Computed values

Q: What does r²SCAN give for Co10BaAs6 in Pnma?
A: The electrons per atom (filled shells, As 4p) is 3.9 and the band centre from the Fermi level (filled shells, As 4p) is -4.60 eV.

Task: estimate the r²SCAN result for LaSc3 in Imm2.
Answer: electrons per atom (filled shells, La 5d) 2.9, band centre from the Fermi level (filled shells, La 5d) -1.16 eV, electrons per atom (filled shells, La 4f) 0.1, band centre from the Fermi level (filled shells, La 4f) -0.52 eV, electrons per atom (filled shells, Sc 3d) 1.7 and band centre from the Fermi level (filled shells, Sc 3d) -0.79 eV

Task: estimate the r²SCAN result for Ni6Zr3As5 in Pmmn.
Answer: electrons per atom (filled shells, As 4p) 3.8 and band centre from the Fermi level (filled shells, As 4p) -4.90 eV

Task: estimate the r²SCAN result for YScCmSbO7 in Imma.
Answer: electrons per atom (filled shells, Cm 5f) 7.1, band centre from the valence band top (filled shells, Cm 5f) -1.12 eV, electrons per atom (filled shells, Sb 5s) 0.7, band centre from the valence band top (filled shells, Sb 5s) -8.77 eV, electrons per atom (filled shells, Sb 5p) 1.1 and band centre from the valence band top (filled shells, Sb 5p) -5.51 eV

Q: What does r²SCAN+rVV10 give for C15H16N2O3 in P-1?
A: The electrons per atom (filled shells, C 2p) is 2.7, the band centre from the valence band top (filled shells, C 2p) is -5.31 eV, the electrons per atom (filled shells, H 1s) is 0.7, the band centre from the valence band top (filled shells, H 1s) is -5.71 eV, the electrons per atom (filled shells, O 2p) is 4.6 and the band centre from the valence band top (filled shells, O 2p) is -3.71 eV.

Q: What does r²SCAN+rVV10 give for SnCr2Rb2Se6 in C2/m?
A: The electrons per atom (filled shells, Rb 4p) is 6.0, the band centre from the valence band top (filled shells, Rb 4p) is -11.20 eV, the electrons per atom (filled shells, Cr 3d) is 4.7, the band centre from the valence band top (filled shells, Cr 3d) is -1.79 eV, the electrons per atom (filled shells, Sn 5s) is 1.3 and the band centre from the valence band top (filled shells, Sn 5s) is -7.54 eV.

Q: What does r²SCAN give for Al2AuPdBa in P4/nmm?
A: The electrons per atom (filled shells, Al 3p) is 2.3 and the band centre from the Fermi level (filled shells, Al 3p) is -2.75 eV.

Q: What does r²SCAN give for Au3YCa2 in Cmmm?
A: The electrons per atom (filled shells, Y 4d) is 2.3, the band centre from the Fermi level (filled shells, Y 4d) is -2.51 eV, the electrons per atom (filled shells, Au 5d) is 9.7 and the band centre from the Fermi level (filled shells, Au 5d) is -4.81 eV.